First-principles data

Task: estimate the r²SCAN result for the GaN(10-10)–VB interface.
Answer: specific interfacial energy 2.18 J/m2

Q: What does r²SCAN give for LuB2C (Pbam)?
A: The net magnetic moment μ is 0.0 Bohr magnetons per atom.

Q: What does r²SCAN give for cubic Ni$_7$Cu (Fm-3m)?
A: The L* (CIELAB colour) is 85, the a* coordinate in CIELAB color space is 1, the CIELAB yellow-blue coordinate b* is -1 and the CIELAB chroma is 1.

Q: What does GGA-PBEsol give for monoclinic Bi$_2$RuCoO$_6$ (C2/m)?
A: The crystal density is 9.578 g/cc, the mean nearest-neighbor separation is 1.984 Å, the lattice parameter a is 5.634 Å, the b lattice parameter is 5.346 Å, the c-axis lattice parameter is 7.762 Å and the ∠(a, c) of the conventional cell is 91.56 degrees.

Task: estimate the r²SCAN result for monoclinic Ta$_3$VW (C2/m).
Answer: total DOS at the Fermi energy calculated with SOC 0.82 per eV per atom and cohesive energy E$_c$ including the spin-orbit interaction 7.00 eV per atom

Task: estimate the HSE06 + SOC result for Ge/Al0.125Ga0.875P0.8125Sb0.1875 on Ge(110).
Answer: hole barrier from Ge into Al$_{0.125}$Ga$_{0.875}$P$_{0.8125}$Sb$_{0.1875}$ 0.684 eV, calculated bandgap of Ge 0.716 eV and calculated bandgap of Al$_{0.125}$Ga$_{0.875}$P$_{0.8125}$Sb$_{0.1875}$ 1.688 eV

Q: What does r²SCAN give for the (001) surface of Sc6InS4 (Cmcm) (ending in half a plane of Sc over S)?
A: The WF is 2.2 eV.

Q: What does TASK give for CdI2-type silicon(IV) sulfide?
A: The calculated band gap is 2.4 eV.

Task: estimate the r2SCAN+rVV10 result for rhombohedral CsYbS$_2$ (R-3m).
Answer: DOS-weighted average phonon frequency ω$_{av}$ 148 1/cm, Θ$_D$ from the first moment of the phonon DOS 284 K, widest phononic band gap 66 1/cm, zero-point energy 27.5 meV per atom and isochoric specific heat capacity (298 K) 0.256 J g⁻¹ K⁻¹

Task: estimate the GGA-PBEsol result for hexagonal TlCuO$_2$ (P6$_3$/mmc) ((0001) biaxial strain, ε = +1.5%).
Answer: strain energy 2.089 meV per atom and mean in-plane normal stress in the tension-positive convention 1.685 GPa

Task: estimate the HSE06 result for B5As4P (I-4m2).
Answer: cell volume per atom 13 Å³/atom

Task: estimate the r2SCAN+rVV10 result for a (30-31)-oriented surface of hexagonal Sc$_3$AsTe$_3$ (P6$_3$/m) (outermost layer half a layer of Te, subsurface half a layer of Te and ScAs).
Answer: tensile surface stress τ averaged over in-plane directions 0.4 N/m

Q: What does r²SCAN give for tetragonal CoRu$_3$Pd$_4$Si$_4$ (I-42m)?
A: The net magnetic moment μ is 0.3 Bohr magnetons per atom.

Q: What does r2SCAN with HSE06 band edges give for Al replacing Mg ($\mathrm{Al_{Mg}}$) in orthorhombic Mg$_2$(SeO$_3$)F$_2$ (Pnma) (at the chemical potential limit most favorable to the defect)?
A: The charge-state +1 formation energy (E$_F$ at the VB maximum) is -1.99 eV, the charge-state 0 formation energy (E$_F$ at the VB maximum) is 2.62 eV, the charge-state -1 formation energy (E$_F$ at the VB maximum) is 7.48 eV, the charge-state -2 formation energy (E$_F$ at the VB maximum) is 13.66 eV and the charge-state -3 formation energy (E$_F$ at the VB maximum) is 19.18 eV.

Task: estimate the r²SCAN result for rhombohedral LuSn$_2$NbO$_6$ (R3m).
Answer: net magnetic moment μ 0.0 Bohr magnetons per atom

Q: What does r²SCAN give for tetragonal La$_2$YAlC (P4/mmm)?
A: The 5d-projected local density of states at the Fermi level per eV per lanthanum atom is 0.35, the 4f-projected local density of states at the Fermi level per eV per lanthanum atom is 0.054, the 4d-projected local density of states at the Fermi level per eV per yttrium atom is 0.37, the 3p-projected local density of states at the Fermi level per eV per aluminum atom is 0.45 and the 2p-projected local density of states at the Fermi level per eV per carbon atom is 0.37.